- orthorhombic ScZnCrO4 (space group Imma), Zn_{Sc}^0, 28 atoms per supercell: r²SCAN (remark: doubtful) net spin moment of the cell 0.320 μB, largest spin moment on one atom 2.425 μB
- tetragonal LaCu2O4 (space group I4_1/a), Hg_{Cu}, substitution level 1/8: r²SCAN net spin moment of the cell 3 μB
- trigonal Al2NP (space group P3m1), V_{N}^0 (site 1 of 2), 32 atoms per supercell: GGA-PBEsol (remark: doubtful: the moment doesn't fit the electron count, so bands are partly filled on this k-mesh) net spin moment of the cell 0.556 μB, largest spin moment on one atom 0.025 μB
- K2Li2ZrTe4 (space group C222), V substituting for Zr, 1 in 4: GGA-PBEsol net spin moment of the cell 1 μB, largest spin moment on one atom 1.063 μB
- rhombohedral Sn2Ge3SiN8 (space group R3m), V_{Sn}^0 (4-fold site), 28 atoms per supercell: GGA-PBEsol net spin moment of the cell 4 μB, largest spin moment on one atom 0.654 μB
- triclinic ZnN6 (space group P1), Ni_{Zn}, substitution level 1/4: EV93 net spin moment of the cell 2.011 μB, largest spin moment on one atom 1.483 μB
- wolframite-type NiWO4, Se_{O} (next to 1 Ni and 2 W), substitution level 1/16: r2SCAN+rVV10 (remark: not the ground state) net spin moment of the cell 8 μB, largest spin moment on one atom 1.690 μB
- alpha-NiMoO4, Au_{Mo} (site 2 of 2), substitution level 1/4: r²SCAN net spin moment of the cell 7 μB, largest spin moment on one atom 1.635 μB